First-principles data

When YPdGa intermetallic in Pnma is calculated with r2SCAN meta-GGA, the mean interband contribution to Im ε between 800 and 2500 nm is 40.9, the average C_abs/V of a small sphere in water (λ = 700–1350 nm) is 5.6 μm² per μm³ and the average C_abs/V of a small sphere in water (λ = 400–700 nm) is 24.2 μm² per μm³.